DFT results

Formula  Space group  System  Functional  Remark  Result
GeSi7  P-43m  Sb on Ge's site  r2SCAN with HSE06 band edges  -  (0/+1) charge transition level above the VBM 0.94 eV; (0/+1) charge transition level below the CBM 0.03 eV
chalcopyrite GaAs0.5P0.5  -  Ga vacancy  DFT-HSE06  further charges may be stable  (−1/+1) charge transition level above the VBM 0.72 eV; (−1/+1) charge transition level below the CBM 1.33 eV; (−2/−1) charge transition level above the VBM 0.76 eV; (−2/−1) charge transition level below the CBM 1.29 eV; (−3/−2) charge transition level above the VBM 1.13 eV; (−3/−2) charge transition level below the CBM 0.92 eV